Computed values

We ran r²SCAN on SrScZn17 (space group R3m) and found that its mean atoms-in-molecules (AIM) basin volume for Sr is 17.5 Å3, its mean atoms-in-molecules (AIM) basin volume for Sc is 13.4 Å3 and its mean atoms-in-molecules (AIM) basin volume for Zn is 15.7 Å3.

We ran r2SCAN+rVV10 on Cs2NaYbI6 (space group Fm-3m) and found that its mean atoms-in-molecules (AIM) basin volume for Cs is 44.0 Å3, its mean atoms-in-molecules (AIM) basin volume for Na is 9.3 Å3, its mean atoms-in-molecules (AIM) basin volume for Yb is 15.7 Å3 and its mean atoms-in-molecules (AIM) basin volume for I is 53.9 Å3.

We ran r²SCAN on SrNiIn5 (space group P4/mmm) and found that its mean atoms-in-molecules (AIM) basin volume for Sr is 18.4 Å3, its mean atoms-in-molecules (AIM) basin volume for Ni is 16.9 Å3 and its mean atoms-in-molecules (AIM) basin volume for In is 26.5 Å3.

When Sr2Pt3Ga5 (space group Ibam) is calculated with r²SCAN, the mean atoms-in-molecules (AIM) basin volume for Sr is 17.8 Å3, the mean atoms-in-molecules (AIM) basin volume for Pt is 25.7 Å3 and the mean atoms-in-molecules (AIM) basin volume for Ga is 16.8 Å3.

When YPd (space group Cmcm) is calculated with r²SCAN, the mean atoms-in-molecules (AIM) basin volume for Y is 16.2 Å3 and the mean atoms-in-molecules (AIM) basin volume for Pd is 28.4 Å3.

We ran r²SCAN on Ca2Cu3ZnP4 (space group P-4m2) and found that its mean atoms-in-molecules (AIM) basin volume for Ca is 13.1 Å3, its mean atoms-in-molecules (AIM) basin volume for Cu is 13.1 Å3, its mean atoms-in-molecules (AIM) basin volume for Zn is 13.1 Å3 and its mean atoms-in-molecules (AIM) basin volume for P is 20.9 Å3.

When Zr10CoBi6 (space group P-31m) is calculated with r²SCAN, the mean atoms-in-molecules (AIM) basin volume for Zr is 17.9 Å3, the mean atoms-in-molecules (AIM) basin volume for Co is 21.7 Å3 and the mean atoms-in-molecules (AIM) basin volume for Bi is 31.6 Å3.

When Ag3CoF6 (space group P2_1/c) is calculated with r2SCAN+U, the mean atoms-in-molecules (AIM) basin volume for Ag is 18.0 Å3, the mean atoms-in-molecules (AIM) basin volume for Co is 7.2 Å3 and the mean atoms-in-molecules (AIM) basin volume for F is 12.6 Å3.

When RbCoH4 (space group C2/m) is calculated with r²SCAN, the mean atoms-in-molecules (AIM) basin volume for Rb is 27.7 Å3, the mean atoms-in-molecules (AIM) basin volume for Co is 11.4 Å3 and the mean atoms-in-molecules (AIM) basin volume for H is 8.6 Å3.

We ran r²SCAN on SrCaMgSi2O7 (space group P2_1) and found that its mean atoms-in-molecules (AIM) basin volume for Sr is 17.1 Å3, its mean atoms-in-molecules (AIM) basin volume for Ca is 12.5 Å3, its mean atoms-in-molecules (AIM) basin volume for Mg is 5.0 Å3, its mean atoms-in-molecules (AIM) basin volume for Si is 2.8 Å3 and its mean atoms-in-molecules (AIM) basin volume for O is 17.0 Å3.

We ran r²SCAN on Na2HoMoO4(PO4) (space group Ibca) and found that its mean atoms-in-molecules (AIM) basin volume for Na is 9.8 Å3, its mean atoms-in-molecules (AIM) basin volume for Ho is 12.2 Å3, its mean atoms-in-molecules (AIM) basin volume for Mo is 11.2 Å3, its mean atoms-in-molecules (AIM) basin volume for P is 2.7 Å3 and its mean atoms-in-molecules (AIM) basin volume for O is 17.2 Å3.

When Y3Rh2Ge4 (space group C2/m) is calculated with r²SCAN, the mean atoms-in-molecules (AIM) basin volume for Y is 15.7 Å3, the mean atoms-in-molecules (AIM) basin volume for Rh is 20.5 Å3 and the mean atoms-in-molecules (AIM) basin volume for Ge is 22.4 Å3.

When ErHg2 (space group P6/mmm) is calculated with r²SCAN, the mean atoms-in-molecules (AIM) basin volume for Er is 17.4 Å3 and the mean atoms-in-molecules (AIM) basin volume for Hg is 26.1 Å3.

We ran r²SCAN on FeCo2Ni9 (space group P4/mmm) and found that its mean atoms-in-molecules (AIM) basin volume for Fe is 10.0 Å3, its mean atoms-in-molecules (AIM) basin volume for Co is 10.4 Å3 and its mean atoms-in-molecules (AIM) basin volume for Ni is 10.9 Å3.

We ran r²SCAN on Sr7W4O19 (space group C2/m) and found that its mean atoms-in-molecules (AIM) basin volume for Sr is 16.0 Å3, its mean atoms-in-molecules (AIM) basin volume for W is 8.6 Å3 and its mean atoms-in-molecules (AIM) basin volume for O is 13.2 Å3.

When Mg5MnRh6 (space group Cmmm) is calculated with r²SCAN, the mean atoms-in-molecules (AIM) basin volume for Mg is 5.1 Å3, the mean atoms-in-molecules (AIM) basin volume for Mn is 11.0 Å3 and the mean atoms-in-molecules (AIM) basin volume for Rh is 23.0 Å3.

We ran r²SCAN on Sc2Pt2Si3 (space group Cmcm) and found that its mean atoms-in-molecules (AIM) basin volume for Sc is 11.1 Å3, its mean atoms-in-molecules (AIM) basin volume for Pt is 21.8 Å3 and its mean atoms-in-molecules (AIM) basin volume for Si is 16.4 Å3.

We ran r²SCAN on NiPdGe2 (space group Pmc2_1) and found that its mean atoms-in-molecules (AIM) basin volume for Ni is 12.1 Å3, its mean atoms-in-molecules (AIM) basin volume for Pd is 16.8 Å3 and its mean atoms-in-molecules (AIM) basin volume for Ge is 15.0 Å3.

We ran r²SCAN on Sc3Zr (space group P-6m2) and found that its mean atoms-in-molecules (AIM) basin volume for Sc is 20.7 Å3 and its mean atoms-in-molecules (AIM) basin volume for Zr is 34.5 Å3.

We ran r²SCAN on Ir2InB2 (space group I4/mmm) and found that its mean atoms-in-molecules (AIM) basin volume for Ir is 17.9 Å3, its mean atoms-in-molecules (AIM) basin volume for In is 16.0 Å3 and its mean atoms-in-molecules (AIM) basin volume for B is 5.7 Å3.

When Li4CuOsO6 (space group C2) is calculated with r2SCAN+U, the mean atoms-in-molecules (AIM) basin volume for Li is 2.9 Å3, the mean atoms-in-molecules (AIM) basin volume for Cu is 8.8 Å3, the mean atoms-in-molecules (AIM) basin volume for Os is 9.8 Å3 and the mean atoms-in-molecules (AIM) basin volume for O is 13.0 Å3.

We ran r²SCAN on Ta2Ir2GaSb (space group I-42d) and found that its mean atoms-in-molecules (AIM) basin volume for Ta is 14.9 Å3, its mean atoms-in-molecules (AIM) basin volume for Ir is 23.9 Å3, its mean atoms-in-molecules (AIM) basin volume for Ga is 14.9 Å3 and its mean atoms-in-molecules (AIM) basin volume for Sb is 20.9 Å3.

When ZrTa4S8 (space group P63/mmc) is calculated with r²SCAN, the mean atoms-in-molecules (AIM) basin volume for Zr is 13.1 Å3, the mean atoms-in-molecules (AIM) basin volume for Ta is 13.4 Å3 and the mean atoms-in-molecules (AIM) basin volume for S is 22.7 Å3.

We ran r2SCAN+U on Sr2MnZrO6 (space group Fm-3m) and found that its mean atoms-in-molecules (AIM) basin volume for Sr is 15.9 Å3, its mean atoms-in-molecules (AIM) basin volume for Mn is 6.5 Å3, its mean atoms-in-molecules (AIM) basin volume for Zr is 9.6 Å3 and its mean atoms-in-molecules (AIM) basin volume for O is 12.7 Å3.